Simulation summary

Na3CaLaN (#156), (01-16)-oriented surface
functional: r2SCAN+rVV10
γ_surf: 0.53 J/m2

ZrNbC2 (#141), (001)-oriented surface
functional: r2SCAN
γ_surf: 1.57 J/m2

La5Ir2 (#15), (001)-oriented surface, film thickness 7.3 Å
functional: optB88-vdW
remark: doubtful: it includes the strain energy of another functional's geometry
γ_surf: 1.21 J/m2

Nb8Fe (#69), (001)-oriented surface, film thickness 13.6 Å
functional: HSE06
remark: doubtful: it includes the strain energy of another functional's geometry
γ_surf: 2.45 J/m2

ZnSiP2 (#115), (210)-oriented surface
functional: r2SCAN
γ_surf: 1.00 J/m2

LiInSe2 (#166), (11-20)-oriented surface, film thickness 11.7 Å
functional: PBEsol
γ_surf: 0.48 J/m2

CaAg9Al2 (#141), (001)-oriented surface
functional: r2SCAN
γ_surf: 0.98 J/m2

KPtIn6 (P4/mmm), (001) surface
functional: r2SCAN
γ_surf: 0.55 J/m2

ScTi2PtN (#140), (310)-oriented surface
functional: r2SCAN
γ_surf: 2.34 J/m2

D019 WIr3, (0001)-oriented surface, top layer WIr3, then WIr3
functional: r2SCAN
γ_surf: 2.78 J/m2

Nb3V2Mn7 (#160), (01-12)-oriented surface
functional: r2SCAN
γ_surf: 2.33 J/m2

LiVP2O7 (#4), (001)-oriented surface
functional: r2SCAN+rVV10
γ_surf: 1.08 J/m2

Rb2MgCl2Br2 (#139), (100)-oriented surface, film thickness 10.0 Å
functional: r2SCAN
γ_surf: 0.23 J/m2

BaIn2Te4 (I422), (100) surface, 8.5 Å film
functional: HSE06
γ_surf: 0.15 J/m2

Ca5Ga3 (I4/mcm), (110) surface, ending in half a plane of Ca2Ga2 over 2 Ca
functional: r2SCAN
γ_surf: 0.87 J/m2

Pr2Ni2Sn (Immm), (011) surface, ending in PrNi over Sn
functional: r2SCAN
γ_surf: 1.13 J/m2